Task: estimate the r2SCAN result for HfIr (No. 11).
Answer: field gradient's asymmetry (Hf) 0.72

Task: estimate the r²SCAN + SOC result for Ba3Ga2Sb4 (C2/m) (remark: The undoped crystal's own electrons and holes change the coefficient by 10 μV/K or more up to 10²⁰ per cm³ at 300 K, up to 10²¹ at 600 K and up to 10²¹ at 900 K, and the second set's often at heavier doping and lower temperature too. Those values, of which some even have their sign reversed, hang on the overlap, and on giving electrons and holes the same relaxation time. r2SCAN can close a real gap. HSE06 gives these bands no gap).
Answer: undoped conductivity over relaxation time (best conducting, 300 K) 42 ×10¹⁸ per Ω m s, undoped conductivity over relaxation time (best conducting, 600 K) 49 ×10¹⁸ per Ω m s, undoped conductivity over relaxation time (best conducting, 900 K) 57 ×10¹⁸ per Ω m s, undoped conductivity over relaxation time (second, 300 K) 23 ×10¹⁸ per Ω m s, undoped conductivity over relaxation time (second, 600 K) 24 ×10¹⁸ per Ω m s and undoped conductivity over relaxation time (second, 900 K) 26 ×10¹⁸ per Ω m s

Q: What does r²SCAN + SOC give for holes in MgAsS3 (C2/m)?
A: The Seebeck coefficient at 900 K (doping 1e+18 per cm³) is 822 μV/K, the Seebeck coefficient at 900 K (doping 1e+19 per cm³) is 624 μV/K, the Seebeck coefficient at 900 K (doping 1e+20 per cm³) is 425 μV/K and the Seebeck coefficient at 900 K (doping 1e+21 per cm³) is 228 μV/K.

Task: estimate the PBEsol result for ZrNb5 (No. 65).
Answer: longitudinal speed of sound in a polycrystal 4.764 km/s, transverse speed of sound in a polycrystal 1.685 km/s and elastic Debye temperature 217.0 K

Q: What does HSE06 give for Y2MnCrO6 (No. 14)?
A: The electronic permittivity is 4.76, the refractive index is 2.18, the birefringence is 0.066, the reflectance below the gap is 0.138 and the electronic polarisability is 14.7 Å³ per formula unit.

Task: estimate the RPA@r²SCAN result for ordered LaP0.5Sb0.5 (No. 123) (remark: doubtful: it includes the strain energy of another functional's geometry).
Answer: formation energy -1.46 eV per atom

Q: What does r²SCAN+rVV10 give for ordered Rb0.5Li0.5HgCl3 (No. 148)?
A: The electron density of states mass is 0.65 m_e, the effective density of conduction states at 300 K is 1.3e+19 per cm³, the distance to the next conduction band is 0.86 eV, the hole mass is 4.4 m_e, the hole density of states mass is 14 m_e and the effective density of valence states at 300 K is 1.3e+21 per cm³.

Q: What does r²SCAN+rVV10 give for C4H14Cl2NO8Sm (P21)?
A: The mean Bader charge (N) is -1.13 e, the mean Bader charge (H) is 0.48 e, the mean Bader charge (Sm) is 2.38 e, the mean Bader charge (C) is 0.95 e, the mean Bader charge (O) is -1.28 e and the mean Bader charge (Cl) is -0.75 e.

Q: What does r2SCAN give for YRhCoP2 (No. 119) (remark: not the ground state)?
A: The density of states within about 0.2 eV of the Fermi level is 0.338 states/eV per atom, the spin polarisation near the Fermi level is 5.31 % and the largest spin moment on one atom is 1.206 μB.

Task: estimate the PBEsol result for CrGe2 (No. 139).
Answer: volume 13.5 Å³ per atom

Task: estimate the r²SCAN+rVV10 result for Ag2CuBr3 (No. 156).
Answer: electron density of states mass 0.21 m_e, effective density of conduction states at 300 K 2.4e+18 per cm³, distance to the next conduction band 1.93 eV, hole mass 1.9 m_e, hole density of states mass 3.8 m_e and effective density of valence states at 300 K 1.9e+20 per cm³

Task: estimate the r2SCAN result for InV6Se8 (No. 2).
Answer: electrons per atom (filled shells, In 5s) 1.8, band centre from the valence band top (filled shells, In 5s) -4.10 eV, electrons per atom (filled shells, In 5p) 1.0, electrons per atom (filled shells, V 3d) 3.8, band centre from the valence band top (filled shells, V 3d) -1.70 eV and electrons per atom (filled shells, Se 4p) 4.7

Task: estimate the r²SCAN+rVV10 result for Rb3Ce2PuSe6 (C2/m).
Answer: energy above hull 0.0 meV/atom, cohesive energy 4.54 eV/atom and density 5.34 g/cm³

Q: What does r²SCAN+rVV10 give for KGeH (No. 11)?
A: The mean on site force constant (K) is 33 N/m, the mean on site force constant (Ge) is 144 N/m and the mean on site force constant (H) is 81 N/m.

Q: What does r2SCAN give for W3NiIr4 (I4/mmm)?
A: The formation energy is -0.25 eV per atom.

Task: estimate the r2SCAN result for Ca2RhIr3Sb4 (No. 115).
Answer: states at the Fermi level 0.41 per eV per atom